formula & symmetry & case & method & remark & result \\
\hline
monoclinic GaFeO4 & P2_1/c, #14 & lattice parameters set to RuGaO4 values & HSE06 & - & maximum local spin moment 3.092 Bohr magnetons \\
orthorhombic PbCa3Po4 & Pmmm, #47 & - & r²SCAN & - & r²SCAN bandgap excluding SOC 1.55 eV \\
Y2FeGaC & P4/mmm & (001) surface, ending in half a plane of FeGa over Y2C & r²SCAN & - & electron work function 3.9 eV \\
monoclinic OsAg2Cl4F2 & C2/m, #12 & - & r2SCAN+rVV10 & - & TN 20 K; magnetic transition temperature (MFA) 30 K; Curie–Weiss temperature -38 K; magnon band width 8.4 meV; highest magnon speed 5.1 km s⁻¹; minimum spin-wave velocity 3.1 km s⁻¹ \\
a-Ge–Sb–Te (13 at.% Ge, 8 at.% Sb and 79 at.% Te) & - & - & r2SCAN+rVV10 & a learned potential made the glass & harmonic cV at 100 K 0.173 J g⁻¹ K⁻¹; harmonic cV at 150 K 0.190 J g⁻¹ K⁻¹; harmonic cV at 200 K 0.197 J g⁻¹ K⁻¹; harmonic cV at 250 K 0.201 J g⁻¹ K⁻¹; harmonic cV at 300 K 0.203 J g⁻¹ K⁻¹; harmonic cV at 400 K 0.205 J g⁻¹ K⁻¹ \\
Bi2GeO5 & Cmc21 & Ge vacancy & r2SCAN with HSE06 band edges & - & (0/4-) defect level above the top of the valence band 1.93 eV; (0/4-) defect level below the bottom of the conduction band 1.83 eV \\
orthorhombic Y7Te & Cmcm, #63 & - & r²SCAN & - & electronic DOS at the Fermi energy 0.72 per eV per atom \\
hexagonal Be(10-10)/monoclinic ZrO2(11-1) contact & - & - & r2SCAN+rVV10 with HSE06 band edges & this method failed a lab check: a barrier's change between two metals on one substrate & φBn 1.12 eV; φBp 4.08 eV \\